Computed values

Task: estimate the PBEsol result for Mg₈In₃ in C2/m, #12.
Answer: conventional cell volume (22 atoms) 489.3 Å³ and volume per atom 22.24 Å³

Q: What does r²SCAN give for Sc3PtCu2 in P-3m1?
A: The conventional cell volume (Z = 2) is 206.3 Å³.

Task: estimate the optB88-vdW result for cupric oxide in P4₂/mmc, #131.
Answer: conventional cell volume (Z = 2) 44.31 Å³

Q: What does PET-OMAD-S+D3(BJ) (machine-learned potential) give for AuI in Cmcm?
A: The conventional cell volume (Z = 4) is 231.1 Å³.

Task: estimate the r²SCAN+rVV10 result for Ba₂CaPt₄Bi₃ in P4̄m2, #115.
Answer: conventional cell volume (Z = 1) 261.2 Å³

Q: What does LDA give for bct C in I4/mmm?
A: The conventional cell volume (8 atoms) is 46.79 Å³.

Q: What does r²SCAN give for HfW2O6 in Pbcn?
A: The conventional cell volume is 410.4 Å³ and the number of formula units Z is 4.

Task: estimate the r²SCAN result for Ti2WAl2 in P4/mbm.
Answer: conventional cell volume (10 atoms) 159.6 Å³

Task: estimate the r²SCAN result for Cs₂LiIrF₆ in Fm3̄m, #225.
Answer: conventional cell volume (Z = 4) 630.0 Å³

Task: estimate the r²SCAN+U result for Sr₃Cr₂Ge₃O₁₂ garnet.
Answer: conventional cell volume (160 atoms) 1987 Å³

Task: estimate the r²SCAN result for CaMgMn2Ge2 in P4mm.
Answer: conventional cell volume (6 atoms) 117.4 Å³ and volume per atom 19.57 Å³

Task: estimate the LDA result for Ba₄Rh₂AgAuN₂ in I4/mmm, #139.
Answer: conventional cell volume 467.4 Å³, number of formula units Z 2 and volume per atom 23.37 Å³

Task: estimate the PBEsol result for MgZn₃O₄ in Pmm2, #25.
Answer: conventional cell volume 95.03 Å³ and number of formula units Z 1

Q: What does HSE12+SOC give for ZnHgSn2O6 in R3?
A: The conventional cell volume (hexagonal axes) is 355.7 Å³ and the number of formula units Z is 3.

Q: What does PBEsol+U give for Mg5ZnSe2Te4 in P3m1?
A: The conventional cell volume (12 atoms) is 358.0 Å³ and the volume per atom is 29.83 Å³.

Task: estimate the r²SCAN result for Rb₂BaHgF₈ in P2/m, #10.
Answer: conventional cell volume (Z = 1) 228.2 Å³

Q: What does PBEsol give for Mo₆RhCu in Pm3̄, #200?
A: The conventional cell volume (Z = 1) is 117.2 Å³.

Q: What does r²SCAN+rVV10 give for Tl₃InF₄ in I4mm, #107?
A: The conventional cell volume is 318.3 Å³ and the number of atoms in the cell is 16.

Q: What does r²SCAN give for Al₁₇Si₂P₁₇ in R3m, #160?
A: The conventional cell volume (hexagonal axes, Z = 3) is 2224 Å³.

Q: What does r²SCAN give for neptunium trifluoride in P6₃/mmc, #194?
A: The conventional cell volume (Z = 2) is 107.0 Å³.

Q: What does PBEsol give for Pb₂AlBiO₆ in Fm3̄m, #225?
A: The conventional cell volume is 509.7 Å³ and the number of atoms in the cell is 40.

Q: What does r²SCAN give for MgZn2O3 in Imm2?
A: The conventional cell volume (Z = 2) is 142.0 Å³.

Task: estimate the HSE06 result for post-perovskite CaPtO₃.
Answer: conventional cell volume 226.8 Å³ and number of formula units Z 4

Task: estimate the r²SCAN+rVV10 result for Cs₂RbMg₃H₉ in R3̄m, #166.
Answer: conventional cell volume (hexagonal axes, 45 atoms) 711.4 Å³

Task: estimate the PBEsol result for Li3SeH in Pm-3m.
Answer: conventional cell volume (Z = 1) 59.53 Å³ and volume per atom 11.91 Å³

Q: What does PET-MAD-S 1.6 (machine-learned potential) give for ordered Sc₀.₂₅Al₀.₇₅N in P3m1, #156?
A: The conventional cell volume (8 atoms) is 91.01 Å³ and the volume per atom is 11.38 Å³.

Task: estimate the r²SCAN result for TaNb2Rh in Ama2.
Answer: conventional cell volume (16 atoms) 272.5 Å³ and volume per atom 17.03 Å³

Q: What does PBEsol+D3 give for ordered CdSe₀.₅S₀.₅ in P4̄m2, #115?
A: The conventional cell volume is 103.4 Å³ and the number of atoms in the cell is 4.

Task: estimate the r²SCAN+rVV10 result for TiMoN₄H₂ in Pm, #6.
Answer: conventional cell volume (Z = 1) 79.28 Å³

Task: estimate the r²SCAN result for Ag₂NiSi in P6₃/mmc, #194.
Answer: conventional cell volume 122.2 Å³ and number of atoms in the cell 8

Task: estimate the PET-MAD-S 1.6+D3(BJ) (machine-learned potential) result for arsenic(III) sulfide in C2/m, #12 (remark: doubtful: it relaxed to a cell whose proportions differ from the given one's by over 8%).
Answer: conventional cell volume (Z = 4) 448.7 Å³

Task: estimate the PBE result for Au2In3Sn in R3m.
Answer: conventional cell volume (hexagonal axes, Z = 3) 462.5 Å³